At the r²SCAN level, monoclinic Ge₂NiPdTi₂ (space group Pm) shows a hole eff. mass (b direction) of 0.87 m0, an effective mass of holes in the a direction of 1.6 m0 and a mh* (⊥ ab plane) of 17 m0.

At the r2SCAN+rVV10 level, tetragonal As₂CuSb (space group I4̄2d) shows an E_form of the lowest-energy stoichiometric antisite pair of 0.26 eV.

According to WC, the (110) surface of Mo8Ru (space group I4/mmm) (6.6 Å film) (remark: doubtful: it includes the strain energy of another functional's geometry) has a surface energy per unit area of 3.21 J/m^2.

At the r²SCAN level, Ti5W (space group P-62m) shows a heat of formation of 0.13 eV per atom.

According to r2SCAN+U, rhombohedral In₂NiO₆Sn (space group R3) has a phonon free energy at 50 K of 64 meV/atom, a phonon free energy at 100 K of 62 meV/atom, a phonon free energy at 200 K of 53 meV/atom, a phonon free energy at 298 K of 37 meV/atom, a phonon free energy at 600 K of -49 meV/atom and a phonon free energy at 1000 K of -220 meV/atom.

According to PBEsol, tetragonal Ba₂H₂Se (space group I4/mmm) (+1% biaxial strain in the (100) plane, other dimensions held) has a lowest q = 0 optical phonon frequency ν_opt (minus sign if imaginary) of 70.71 cm⁻¹.

According to r2SCAN+rVV10, CsRbNaSb (space group P-3m1) has a mean atoms-in-molecules (AIM) basin volume for Cs of 43.2 Å3, a mean atoms-in-molecules (AIM) basin volume for Rb of 33.7 Å3, a mean atoms-in-molecules (AIM) basin volume for Na of 14.5 Å3 and a mean atoms-in-molecules (AIM) basin volume for Sb of 75.7 Å3.

At the PBEsol level, a neutral S vacancy defect (site 2 of 4) in a sheet of ScPS₄ (scandium thiophosphate) (36-atom cell) (remark: doubtful) shows an ionisation energy of 5.98 eV.

At the r2SCAN+rVV10 level, Cs2Ag2PbBr6 (space group C2/m) shows a heat of formation of -1.16 eV per atom.

At the r²SCAN level, orthorhombic Ba₇Ge₆ (space group Pnma) shows a mean atoms-in-molecules (AIM) basin volume for Ba of 31.8 Å3 and a mean atoms-in-molecules (AIM) basin volume for Ge of 39.2 Å3.

At the r2SCAN+rVV10 level, rhombohedral Cl₁₂PaTl₆ (space group R3̄) shows a plasma frequency ωp of 0.62 eV, a √⟨v_F²⟩ of 0.87 ×10⁵ m/s, an electrical resistivity times electron MFP of 120 ×10⁻¹⁶ Ω m², a plasma frequency along the direction where it is lowest of 0.20 eV, a largest principal value of ωp of 0.74 eV and a ρλ product along the best axis of 84.3 ×10⁻¹⁶ Ω m².

At the r2SCAN+rVV10 with HSE06 band edges level, P at the As position in monoclinic As₁₄Ba₃ (space group P2₁/c) (site 4e at 0.34 0.72 0.72, in the growth that favours it most) (remark: further charges may be stable) shows a midgap formation energy of 0.05 eV.

According to r²SCAN, amorphous Co₆₈Nb₁₈Hf₁₄ alloy (remark: a learned potential made the glass; some cells are partly ordered) has a phonon heat capacity Cv(500 K) in the harmonic approximation of 0.298 kJ/(kg K) and a phonon heat capacity Cv(600 K) in the harmonic approximation of 0.300 kJ/(kg K).

According to EAM (force field), hexagonal CoNi₇ (space group P6̄m2) has a lowest q = 0 optical phonon frequency ν_opt (minus sign if imaginary) of 136.2 cm⁻¹.

According to r2SCAN+rVV10, GdSbI6 (space group R3) (remark: the magnetic order is undecided) has a maximum atomic magnetic moment μ_max of 7.01 Bohr magnetons, a magnetization of 0.24 T and an energy gain of the FM state over the most stable alternative spin configuration of 0.0 meV per magnetic atom.

At the r²SCAN level, orthorhombic BCaLaO₄ (space group Pnma) (at 300 K) shows a phonon frequency below which 50% of the heat is carried for a grain size of 100 nm of 67 cm⁻¹.

According to r²SCAN, tetragonal Hf₂N (dihafnium nitride) (space group P4₂/mnm) has a per-atom electron population of the occupied Hf(5d) states of 2.8, a hafnium 5d band centre (filled states only, Fermi level at zero) of -2.41 eV, a per-atom electron population of the occupied N(2p) states of 4.1 and a nitrogen 2p band centre (filled states only, Fermi level at zero) of -5.35 eV.

At the PET-OMAD-S (machine-learned potential) level, tetragonal As₂HfSn₂Zr (space group P4mm) shows a heat of formation of -0.57 eV per atom.

According to r²SCAN, La3Pd2Sn3 (space group Cmcm) has a DOS at the Fermi level (SOC included) of 0.38 per eV per atom.

At the r2SCAN with spin–orbit coupling level, triclinic Ba₂BiO₄ (space group P1) (remark: The undoped crystal's own electrons and holes change the coefficient by 10 μV/K or more up to 10¹⁹ per cm³ at 300 K, up to 10²⁰ at 600 K and up to 10²⁰ at 900 K, and the second set's often at heavier doping and lower temperature too. Those values, of which some even have their sign reversed, hang on the gap, and on giving electrons and holes the same relaxation time. r2SCAN usually makes a gap too narrow. HSE06 gives these bands a gap of 0.59 eV) shows a thermopower S at 300 K (undoped, direction of third-highest electrical conductivity) of -70 μV/K, a thermopower S at 600 K (undoped, direction of third-highest electrical conductivity) of 63 μV/K and a thermopower S at 900 K (undoped, direction of third-highest electrical conductivity) of 125 μV/K.

According to r2SCANh, ZrSnO4 (space group P2/c) has a magnetization M of 0.00 μB/atom.

At the HSE06 level, a (101)-oriented triclinic K₆O₅Pb₂ surface (space group P1̄) (O termination above 2 K, from the bulk band edges) shows a surface ionisation energy of 2.99 eV.

At the r²SCAN level, tetragonal Ca₂Cu₃P₄Pd (space group P4̄m2) shows a spectral width of the hyperbolic regime of 0.00 eV and an average interband ε₂ between 800 and 2500 nm of 29.

According to r2SCAN+rVV10, monoclinic AgBr₆K₂Rb₃ (space group C2/m) has a mean atoms-in-molecules (AIM) basin volume for Rb of 29.1 Å3, a mean atoms-in-molecules (AIM) basin volume for K of 21.5 Å3, a mean atoms-in-molecules (AIM) basin volume for Ag of 22.5 Å3 and a mean atoms-in-molecules (AIM) basin volume for Br of 43.9 Å3.